With TM, we obtain for Ti3Fe4Ga (space group P4/mmm) a conventional cell volume of 98.62 Å³, a number of atoms in the cell of 8 and a volume per atom of 12.33 Å³.
With PBEsol, we obtain for cesium hexafluoroscandate (Cs₃ScF₆) (space group I4/m) a cell volume (Z = 2) of 428.3 Å³.
With PBEsol, we obtain for Sr₃SnTi₂O₉ (space group Cmmm) a volume of the unit cell of 370.9 Å³ and a number of atoms in the cell of 30.
Calculations on Ta₅Mo₄Zn (space group P4/mmm) with r²SCAN yield a volume of the unit cell (10 atoms) of 165.0 Å³.
Calculations on Al (space group Fm-3m) with MS2 yield a volume of the unit cell of 64.60 Å³, a number of atoms in the cell of 4 and a volume per atom of 16.15 Å³.
Calculations on Hf8Co4SnSb3 (space group Cm) with PBEsol yield a cell volume of 602.4 Å³ and a number of formula units Z of 2.
With PET-OMAD-S (machine-learned potential), we obtain for alpha′-Ag₃In a unit cell volume (4 atoms) of 71.02 Å³ and a volume per atom of 17.76 Å³.
With r²SCAN, we obtain for MgZnSe₂ (space group P3m1) a unit cell volume of 293.1 Å³ and a number of atoms in the cell of 12.
With r²SCAN, we obtain for YNiSn (space group Pnma) a cell volume V (Z = 4) of 243.0 Å³.
Calculations on La₂YIn₃Se₅S (space group P1) with HSE06 yield a volume of the conventional unit cell (Z = 1) of 364.3 Å³.
With PBE, we obtain for PdPt₃ (space group Pm-3n) a cell volume V of 128.9 Å³ and a number of formula units Z of 2.
With r2SCAN+rVV10, we obtain for SnHgSeTe (space group P-6m2) a unit cell volume of 280.8 Å³, a number of formula units Z of 2 and a volume per atom of 35.10 Å³.